Calculated properties

| formula | symmetry | system | functional | remark | result | experiment |
|---|---|---|---|---|---|---|
| monoclinic Ag2HgGeTe3Se | Cm, #8 | - | r2SCAN+rVV10 | - | phonon contribution to the entropy (T = 50 K) 96.0 J/(mol K); phonon contribution to the entropy (T = 100 K) 188.0 J/(mol K); phonon contribution to the entropy (T = 200 K) 309.6 J/(mol K); phonon contribution to the entropy (T = 298 K) 385.6 J/(mol K); phonon contribution to the entropy (T = 600 K) 523.2 J/(mol K); phonon contribution to the entropy (T = 1000 K) 624.8 J/(mol K) | - |
| orthorhombic Pd2HfSn | Pmmn, #59 | - | r²SCAN | - | distance to the convex hull 53 meV per atom; cohesive energy 5.17 eV atom⁻¹; density of states at the Fermi energy 0.31 per eV per atom; γ_band 2.96 mJ/(mol K²); density 12.01 g cm⁻³; formation energy with SOC -0.706 eV atom⁻¹ | - |
| YNbPt6 | P4/mmm | - | r²SCAN | - | distance to the convex hull 0.0 meV per atom; cohesive energy 6.47 eV atom⁻¹; density of states at the Fermi energy 0.17 per eV per atom; γ_band 3.12 mJ/(mol K²); density 17.08 g cm⁻³; formation energy with SOC -0.860 eV atom⁻¹ | - |
| monoclinic VWRh4 | P2/m, #10 | - | PBEsol+DMFT | - | coefficient of the T-linear term in the electronic heat capacity 11.460 mJ/(mol K²) | - |
| W2V2S5Te3 | Pm | -0.75% biaxial strain in the (100) plane | PBEsol+DMFT | - | coefficient of the T-linear term in the electronic heat capacity 20.39 mJ/(mol K²) | - |
| tetragonal V3Mn2Fe | P4/mmm, #123 | - | PBEsol+DMFT | - | coefficient of the T-linear term in the electronic heat capacity 20.742 mJ/(mol K²) | - |
| Mg3CdS4 | P-43m | - | r²SCAN | - | phonon contribution to the entropy (T = 50 K) 23.2 J/(mol K); phonon contribution to the entropy (T = 100 K) 68.0 J/(mol K); phonon contribution to the entropy (T = 200 K) 156.0 J/(mol K); phonon contribution to the entropy (T = 298 K) 222.4 J/(mol K); phonon contribution to the entropy (T = 600 K) 353.6 J/(mol K); phonon contribution to the entropy (T = 1000 K) 453.6 J/(mol K) | - |
| Ni6SnTe2 | I4mm | - | r²SCAN | - | distance to the convex hull 38 meV per atom; cohesive energy 4.11 eV atom⁻¹; density of states at the Fermi energy 0.56 per eV per atom; γ_band 11.79 mJ/(mol K²); density 8.86 g cm⁻³; formation energy with SOC -0.139 eV atom⁻¹ | - |
| orthorhombic SrIn2Bi2 | Cmcm, #63 | - | r2SCAN+rVV10 | - | distance to the convex hull 89 meV per atom; cohesive energy 2.85 eV atom⁻¹; density of states at the Fermi energy 0.44 per eV per atom; γ_band 5.20 mJ/(mol K²); density 7.90 g cm⁻³; formation energy with SOC -0.399 eV atom⁻¹ | - |
| monoclinic HfO2 | P2_1/c, #14 | - | r2SCAN, harmonic | - | ratio of the frequencies just above and just below the lowest phonon gap in r2SCAN (1 for a gapless spectrum) 1; phonon zero-point energy computed with the r2SCAN functional 68.5 meV per atom; r2SCAN phonon entropy S_ph(298 K) 56.1 J/(mol K); volumetric lattice heat capacity C_V/V at 298 K from r2SCAN harmonic phonons 2.705 MJ/(m³·K) | standard entropy = 59.4 J/(mol K) (monoclinic, 298 K) |
| a-Si0.58Ca0.16Ti0.15B0.11O1.78 | - | - | r2SCAN+rVV10 | a learned potential made the glass; the cells have voids | vibrational entropy at 300 K 1.89 k_B per atom; vibrational zero-point energy 96.8 meV per atom | - |
| tetragonal MnFe | P4/mmm, #123 | - | LDA | - | directionally averaged linear coefficient of thermal expansion (CTE) at 300 K 8.750 ×10⁻⁶ K⁻¹; average Grüneisen parameter at 300 K 2.216; constant-pressure heat capacity (Cp) at 300 K 48.62 J/(mol K); S at 298.15 K 54.58 J/(mol K) | - |
| tetragonal Y2Co4Si3P | P4mm, #99 | - | PBEsol+DMFT | - | coefficient of the T-linear term in the electronic heat capacity 21.86 mJ/(mol K²) | - |
| Ba2ScPd3Sb4 | P-4m2 | - | r2SCAN+rVV10 | - | distance to the convex hull 55 meV per atom; cohesive energy 4.29 eV atom⁻¹; density of states at the Fermi energy 0.34 per eV per atom; γ_band 8.1 mJ/(mol K²); density 7.39 g cm⁻³; formation energy with SOC -0.967 eV atom⁻¹ | - |
| orthorhombic ScRu3Ge | Pnma, #62 | - | PET-MAD, harmonic, at constant volume, on a structure that the potential relaxed and DFT didn't | - | MLIP harmonic C_V(298 K) 116.5 J/(mol K) | - |
| Zr3TiN | Pm-3m | - | PBEsol+DMFT | - | coefficient of the T-linear term in the electronic heat capacity 15.245 mJ/(mol K²) | - |
| La5Sc2Mg | I4mm | - | r²SCAN | - | distance to the convex hull 89 meV per atom; cohesive energy 3.63 eV atom⁻¹; density of states at the Fermi energy 0.93 per eV per atom; γ_band 17.52 mJ/(mol K²); density 5.26 g cm⁻³ | - |
| trigonal ScYN2 | P-3m1, #164 | - | PET-OMAD-S (machine-learned potential) | - | min. optical phonon freq. at Γ (imag. as negative) 93.27 1/cm; directionally averaged linear coefficient of thermal expansion (CTE) at 300 K 9.474 ×10⁻⁶ K⁻¹; average Grüneisen parameter at 300 K 1.941; constant-pressure heat capacity (Cp) at 300 K 81.64 J/(mol K); S at 298.15 K 77.76 J/(mol K) | - |
| MgNi3Rh3P4 | P-6m2 | - | r²SCAN | - | distance to the convex hull 34 meV per atom; cohesive energy 4.83 eV atom⁻¹; density of states at the Fermi energy 0.39 per eV per atom; γ_band 10.2 mJ/(mol K²); density 7.49 g cm⁻³ | - |
| Ni8Sb | I4/mmm | - | PBEsol+DMFT | - | coefficient of the T-linear term in the electronic heat capacity 69.615 mJ/(mol K²) | - |
| CaZnGa | P63/mmc | - | r²SCAN | - | distance to the convex hull 18 meV per atom; cohesive energy 2.60 eV atom⁻¹; density of states at the Fermi energy 0.41 per eV per atom; γ_band 2.88 mJ/(mol K²); density 4.59 g cm⁻³ | - |
| rhombohedral Cu3TaTe3S | R3m, #160 | - | r2SCAN+rVV10 | - | phonon contribution to the entropy (T = 50 K) 43.2 J/(mol K); phonon contribution to the entropy (T = 100 K) 116.0 J/(mol K); phonon contribution to the entropy (T = 200 K) 226.4 J/(mol K); phonon contribution to the entropy (T = 298 K) 300.0 J/(mol K); phonon contribution to the entropy (T = 600 K) 436.0 J/(mol K); phonon contribution to the entropy (T = 1000 K) 536.8 J/(mol K) | - |
| rhombohedral Ta2NbFe9 | R-3m, #166 | - | r²SCAN | - | distance to the convex hull 85 meV per atom; cohesive energy 5.33 eV atom⁻¹; density of states at the Fermi energy 0.70 per eV per atom; γ_band 19.8 mJ/(mol K²); density 10.08 g cm⁻³; formation energy with SOC 0.030 eV atom⁻¹ | - |
| beta-HfMo2O8 | - | - | r²SCAN | - | heat capacity C_v at 50 K 34 J/(mol K); heat capacity C_v at 100 K 86 J/(mol K); heat capacity C_v at 200 K 157 J/(mol K); heat capacity C_v at 298 K 198 J/(mol K); heat capacity C_v at 600 K 248 J/(mol K); heat capacity C_v at 1000 K 264 J/(mol K) | - |
| tetragonal BaMgRhAl2 | P4/mmm, #123 | - | r²SCAN | - | distance to the convex hull 84 meV per atom; cohesive energy 3.78 eV atom⁻¹; density of states at the Fermi energy 0.36 per eV per atom; γ_band 4.25 mJ/(mol K²); density 4.48 g cm⁻³ | - |
| tetragonal FeGeAl | I4mm, #107 | - | PBEsol+DMFT | - | coefficient of the T-linear term in the electronic heat capacity 25.851 mJ/(mol K²) | - |
| orthorhombic La2W2N5H | Amm2, #38 | - | r²SCAN | - | distance to the convex hull 0.0 meV per atom; cohesive energy 6.13 eV atom⁻¹; density of states at the Fermi energy 0.25 per eV per atom; γ_band 5.8 mJ/(mol K²); density 9.53 g cm⁻³; formation energy with SOC -1.114 eV atom⁻¹ | - |
| CoPS | Pbca | - | r²SCAN | - | heat capacity C_v at 50 K 3.0 J/(mol K); heat capacity C_v at 100 K 19.2 J/(mol K); heat capacity C_v at 200 K 48.3 J/(mol K); heat capacity C_v at 298 K 60.6 J/(mol K); heat capacity C_v at 600 K 70.8 J/(mol K); heat capacity C_v at 1000 K 73.5 J/(mol K) | - |
| monoclinic Na2UTe2O10 | C2/m, #12 | - | r²SCAN | - | phonon contribution to the entropy (T = 50 K) 27 J/(mol K); phonon contribution to the entropy (T = 100 K) 90 J/(mol K); phonon contribution to the entropy (T = 200 K) 219 J/(mol K); phonon contribution to the entropy (T = 298 K) 322 J/(mol K); phonon contribution to the entropy (T = 600 K) 546 J/(mol K); phonon contribution to the entropy (T = 1000 K) 728 J/(mol K) | - |
| cubic Co3NiRu4 | Im-3m, #229 | - | PBEsol+DMFT | - | coefficient of the T-linear term in the electronic heat capacity 142.32 mJ/(mol K²) | - |
| hexagonal BaPd5 | P6/mmm, #191 | - | PET-OMAD-S (machine-learned potential) | - | min. optical phonon freq. at Γ (imag. as negative) 63.55 1/cm; directionally averaged linear coefficient of thermal expansion (CTE) at 300 K 12.15 ×10⁻⁶ K⁻¹; average Grüneisen parameter at 300 K 1.922; constant-pressure heat capacity (Cp) at 300 K 147.54 J/(mol K); S at 298.15 K 241.50 J/(mol K) | - |
| hexagonal La3CoAl3Si2 | P-62m, #189 | - | r²SCAN | - | distance to the convex hull 97 meV per atom; cohesive energy 4.65 eV atom⁻¹; density of states at the Fermi energy 0.31 per eV per atom; γ_band 6.57 mJ/(mol K²); density 5.20 g cm⁻³ | - |